| Compound | Symmetry | Case | Method | Remark | Result |
|---|---|---|---|---|---|
| CaYCuTe₂Se | Cmcm, orthorhombic | - | r²SCAN+rVV10 | - | conduction-band effective mass 0.59 mₑ |
| K₂CuCl₃F | Amm2, orthorhombic | - | hybrid DFT (HSE06) | - | computed direct gap Eg^dir 3.28 eV |
| SrMgZn2Ge2 | P-3m1 | neutral Mg-on-Ge antisite, 24-atom cell | SOGGA | - | electronic density of states near the Fermi level (within about 0.4 eV) 0.272 states/eV per atom |
| Ti₃Ge(110) (I-4)/La₂SiO₅(100) (P2₁/c) | - | - | r²SCAN+rVV10 with HSE06 band edges | this method failed a lab check: a barrier's change between two metals on one substrate | Schottky barrier to the conduction band 1.66 eV; Schottky barrier to the valence band 4.58 eV |
| Gd₈Sn₃O₈ | C2/m, monoclinic | - | DFT (r2SCAN) | has imaginary modes; may be too low, without LO-TO splitting | high-frequency edge of the phonon DOS 567 cm⁻¹ |
| In₂GeSe | I-42d, tetragonal | Ge interstitial, at the chemical potential limit most favorable to the defect | r²SCAN+rVV10 with HSE06 band edges | further charges may be stable | formation energy at the VBM for charge state +4 2.02 eV; formation energy at the VBM for charge state +2 1.04 eV; formation energy at the VBM for charge state +1 1.51 eV; formation energy at the VBM for charge state 0 2.00 eV |
| Y₃Ni₈Pd | R3m, rhombohedral | - | DFT (r2SCAN) | - | Pd-site Vzz -0.20 ×10²¹ V/m²; η of the EFG at Pd 0.00; magnitude of CQ(Pd) 3.16 MHz; highest Pd NQR frequency 0.947 MHz |
| Tm₂Te₅ | Cmcm, orthorhombic | - | r²SCAN+rVV10 | - | Tm 5d orbital occupancy per atom 2.0; Te 5s orbital occupancy per atom 1.8; DOS-weighted average of E − EF over occupied Te 5s states -11.51 eV; Te 5p orbital occupancy per atom 4.3; DOS-weighted average of E − EF over occupied Te 5p states -3.18 eV |
| SrFeO₂Br | C2/m, monoclinic | - | r²SCAN+U | - | separation of the two highest valence bands in the VBM spin channel 0.32 eV |
| Cs3Bi3Se5S | Cm | - | DFT (PBEsol) | doubtful | orientationally averaged electronic relative permittivity εr,∞ 9.044; zero-frequency electronic refractive index (directional average) 3.007 |
| NbMoRh₆ | P-6m2, hexagonal | - | DFT (r2SCAN) | - | shear modulus 143 GPa; tensile modulus 368 GPa; Poisson's ratio 0.29; mass density 11.8 g/cc; modulus of hydrostatic compression 285 GPa; universal elastic anisotropy (AU) 0.10 |
| Ba₃Ir₂H₁₂ | P-3m1, trigonal | - | DFT (r2SCAN) | - | per-axis rms displacement of Ba atoms from equilibrium at 298 K 0.122 Å; per-axis rms displacement of Ir atoms from equilibrium at 298 K 0.104 Å; per-axis rms displacement of H atoms from equilibrium at 298 K 0.179 Å |
| Hf3TiB4N2 | P-6m2 | - | DFT (PBEsol) | - | bulk modulus B 269 GPa |
| SrAg₂InGa | Imm2, orthorhombic | - | DFT (r2SCAN) | - | total e–ph coupling constant 0.41; relative contribution of the three lowest phonon branches to λ 45 %; critical temperature for superconductivity 0.17 K; anisotropic superconducting transition temperature 0.16 K; McMillan Tc 0.21 K; Allen-Dynes superconducting critical temperature 0.21 K |
| CoNi₂CuN | P4/mmm, tetragonal | - | DFT (r2SCAN) | - | ε2^inter(0.5 eV) 57; ε2^inter(0.75 eV) 46; ε2^inter(1 eV) 34; ε2^inter(1.25 eV) 24; ε2^inter(1.5 eV) 18; ε2^inter(2 eV) 12 |
| amorphous Sb30Se46Te24 | - | - | r²SCAN+rVV10 | a learned potential made the glass; its conductivities tend to be high | Cahill–Pohl κ_min at 300 K 0.25 W m-1 K-1; Cahill–Pohl κ_min(T → ∞) 0.25 W m-1 K-1; longitudinal sound velocity vl 2.22 km s⁻¹; shear-wave velocity VS 1.19 km s⁻¹ |
| C₁₂H₁₂CoS | C2, monoclinic | - | r²SCAN+rVV10 | - | average Bader volume of Co 11.6 Å^3; average Bader volume of C 11.0 Å^3; average Bader volume of H 6.7 Å^3; average Bader volume of S 22.6 Å^3 |
| Zn(0001)/1L-BiOCl junction | - | - | r²SCAN+rVV10 | - | unrelaxed work of separation W_sep 0.287 J m-2; interfacial spacing 3.264 Å; WF of the contact 4.274 eV; vacuum level shift on adding the 2D layer 0.148 eV |
| KIrAsO₆ | P312, trigonal | - | DFT (r2SCAN) | - | conduction-band effective mass 1.80 mₑ |
| C₈H₈EuNO₉ | P-1, triclinic | - | r²SCAN+rVV10 | - | bulk modulus B 29 GPa |
| As2Se3 | Pnma | As on Se's site, site 4c at 0.21 0.25 0.31, in the growth that favours it most | r²SCAN+rVV10 with HSE06 band edges | The perfect crystal gains by a distortion that a defect or a carrier set off in another calculation, so it is probably unstable at 0 K, and these numbers are for the undistorted form | formation energy (EF = Eg/2) 0.61 eV |
| LaNi₂Al₃ | Cmcm, orthorhombic | - | DFT (r2SCAN) | - | median phonon energy weighted by contribution to the resistivity at 77 K 12 meV |
| Li₂CaYF₈ | I-4, tetragonal | - | DFT (r2SCAN) | - | μ_0M_s 0.080 T; spin polarization P at the Fermi energy -100 % |
| GaAlB3N5 | R3m | +1.5% biaxial strain in the (0001) plane, other dimensions held | hybrid DFT (HSE06) | - | computed Eg 3.90 eV |
| tricadmium silicate | P4/nmm, tetragonal | - | r²SCAN+rVV10 | - | bulk modulus B 145 GPa |
| ScTi2Co3 | P4/mmm | - | DFT (r2SCAN) | - | magnetic moment on the scandium atom -0.23 μB; magnetic moment on the titanium atom -0.38 μB |
| Pnma SnS(100) on P21/c As2Se3(010) | - | - | r²SCAN+rVV10 with HSE06 band edges | - | VBM of SnS relative to As₂Se₃ 0.89 eV |
| Sr₂Mg₂Zn | C2/c, monoclinic | - | DFT (r2SCAN) | - | average Bader volume of Sr 25.1 Å^3; average Bader volume of Mg 28.5 Å^3; average Bader volume of Zn 50.6 Å^3 |
| Y3Pd12Bi | P4/mmm | - | DFT (r2SCAN) | - | resistivity–mean free path product along the worst axis 31.8 ×10⁻¹⁶ Ω m² |
| (110)-oriented Co₂Ni₂GeSi₃ surface | Fmm2, orthorhombic | 11.0 Å thick | DFT (r2SCAN) | doubtful | spin polarization around the Fermi energy -24.31 % |
| NiPtO₄ | Cmmm, orthorhombic | - | r²SCAN+U | - | log-log slope of magnetic moment versus volume 0.83; modulus of hydrostatic compression 175 GPa |
| Rb₂TbYO₄ | P-3m1, trigonal | H in an interstitial position, at the chemical potential limit most favorable to the defect | r²SCAN with HSE06 band edges | - | formation energy (EF = Eg/2) 1.21 eV |